{"compound": "tetragonal scheelite BiVO4", "space_group": "I41/a", "method": "a fit to the RPA's screening (on r²SCAN's bands)", "reciprocal screening length [Å⁻¹]": 1.36}
{"compound": "ZnAl2Se4", "space_group": "I-4", "method": "a fit to the RPA's screening (on r²SCAN's bands)", "reciprocal screening length [Å⁻¹]": 1.20}
{"compound": "AlPO4", "space_group": "P2", "method": "a fit to the RPA's screening (on r²SCAN's bands)", "reciprocal screening length [Å⁻¹]": 1.33}
{"compound": "Y2O2(O2)", "space_group": "C2/m", "method": "a fit to the RPA's screening (on r²SCAN's bands)", "reciprocal screening length [Å⁻¹]": 1.46}
{"compound": "Y2(CN2)3", "space_group": "C2/m", "method": "a fit to the RPA's screening (on r²SCAN's bands)", "reciprocal screening length [Å⁻¹]": 1.38}
{"compound": "ordered Sn0.0625Si0.9375S2", "space_group": "I-4", "method": "a fit to the RPA's screening (on r²SCAN's bands)", "reciprocal screening length [Å⁻¹]": 1.21}
{"compound": "SrB4S7", "space_group": "Pmn21", "method": "a fit to the RPA's screening (on r²SCAN's bands)", "reciprocal screening length [Å⁻¹]": 1.35}
{"compound": "HgBeS2", "space_group": "I-42d", "method": "a fit to the RPA's screening (on r²SCAN's bands)", "reciprocal screening length [Å⁻¹]": 1.28}
{"compound": "BeCdGe2As4", "space_group": "I-4", "method": "a fit to the RPA's screening (on r²SCAN's bands)", "reciprocal screening length [Å⁻¹]": 1.20}